Computed values

With r2SCAN, we obtain for Hf3RhSi3 [Cmcm] a convex hull distance ΔE_hull of 0.0 meV/atom, a cohesive energy E_c of 6.48 eV per atom, a density of states at the Fermi energy of 0.25 per eV per atom, an unenhanced Sommerfeld coefficient γ of 4.20 mJ/(mol K²), a crystallographic density D_x of 10.45 g/cm³ and a formation energy E_f calculated with spin–orbit coupling (SOC) of -0.973 eV per atom.

With r2SCAN, we obtain for Ba2YZrO6 [C2/m] a convex hull distance ΔE_hull of 84 meV/atom, a cohesive energy E_c of 6.37 eV per atom, a density of states at the Fermi energy of 0.61 per eV per atom, an unenhanced Sommerfeld coefficient γ of 14.3 mJ/(mol K²) and a crystallographic density D_x of 5.75 g/cm³.

Calculations on URuSb2 [P4/nmm] with r2SCAN yield a convex hull distance ΔE_hull of 0.0 meV/atom, a cohesive energy E_c of 4.73 eV per atom, a density of states at the Fermi energy of 0.68 per eV per atom, an unenhanced Sommerfeld coefficient γ of 6.40 mJ/(mol K²), a crystallographic density D_x of 10.56 g/cm³ and a formation energy E_f calculated with spin–orbit coupling (SOC) of -0.517 eV per atom.

With r2SCAN, we obtain for CuNiCo4S8 [F-43m] a convex hull distance ΔE_hull of 2 meV/atom, a cohesive energy E_c of 4.17 eV per atom, a density of states at the Fermi energy of 0.42 per eV per atom, an unenhanced Sommerfeld coefficient γ of 13.9 mJ/(mol K²) and a crystallographic density D_x of 4.93 g/cm³.

With r2SCAN, we obtain for Sc5SbAs4 [I4/m] a convex hull distance ΔE_hull of 28 meV/atom, a cohesive energy E_c of 4.89 eV per atom, a density of states at the Fermi energy of 0.12 per eV per atom, an unenhanced Sommerfeld coefficient γ of 2.8 mJ/(mol K²), a crystallographic density D_x of 4.99 g/cm³ and a formation energy E_f calculated with spin–orbit coupling (SOC) of -1.472 eV per atom.

With r2SCAN, we obtain for Rh5GeB2 [Immm] a convex hull distance ΔE_hull of 85 meV/atom, a cohesive energy E_c of 5.76 eV per atom, a density of states at the Fermi energy of 0.50 per eV per atom, an unenhanced Sommerfeld coefficient γ of 9.52 mJ/(mol K²) and a crystallographic density D_x of 10.22 g/cm³.

Calculations on NiAuZn6 [C2/m] with r2SCAN yield a convex hull distance ΔE_hull of 88 meV/atom, a cohesive energy E_c of 2.22 eV per atom, a density of states at the Fermi energy of 0.25 per eV per atom, an unenhanced Sommerfeld coefficient γ of 4.64 mJ/(mol K²), a crystallographic density D_x of 9.56 g/cm³ and a formation energy E_f calculated with spin–orbit coupling (SOC) of -0.110 eV per atom.

Calculations on BaMgNiGa2 [P4/mmm] with r2SCAN yield a convex hull distance ΔE_hull of 128 meV/atom, a cohesive energy E_c of 3.12 eV per atom, a density of states at the Fermi energy of 0.35 per eV per atom, an unenhanced Sommerfeld coefficient γ of 4.20 mJ/(mol K²) and a crystallographic density D_x of 5.47 g/cm³.

With r2SCAN, we obtain for EuGe2-type calcium disilicide (CaSi2) a convex hull distance ΔE_hull of 20 meV/atom, a cohesive energy E_c of 4.22 eV per atom, a density of states at the Fermi energy of 0.16 per eV per atom, an unenhanced Sommerfeld coefficient γ of 1.11 mJ/(mol K²) and a crystallographic density D_x of 2.49 g/cm³. Experiment gives CaSi2 (C12, R-3m) a density of 2.5 g/cm³.

With r2SCAN, we obtain for Sc4CoTe [P21/m] a convex hull distance ΔE_hull of 61 meV/atom, a cohesive energy E_c of 4.36 eV per atom, a density of states at the Fermi energy of 0.53 per eV per atom, an unenhanced Sommerfeld coefficient γ of 7.50 mJ/(mol K²), a crystallographic density D_x of 4.76 g/cm³ and a formation energy E_f calculated with spin–orbit coupling (SOC) of -0.503 eV per atom.

With r2SCAN+rVV10, we obtain for La2YAs2 [P4/mbm] a convex hull distance ΔE_hull of 24 meV/atom, a cohesive energy E_c of 5.23 eV per atom, a density of states at the Fermi energy of 0.76 per eV per atom, an unenhanced Sommerfeld coefficient γ of 8.95 mJ/(mol K²) and a crystallographic density D_x of 6.33 g/cm³.

Calculations on La3Mn4CmO12 [Pm] with r2SCAN+U yield a convex hull distance ΔE_hull of 6 meV/atom, a density of states at the Fermi energy of 0.10 per eV per atom, an unenhanced Sommerfeld coefficient γ of 0.29 ×10⁻⁴ k_B/K per atom, a crystallographic density D_x of 7.35 g/cm³, a M_tot of 9 μB per formula unit and a formation energy E_f calculated with spin–orbit coupling (SOC) of -2.970 eV per atom.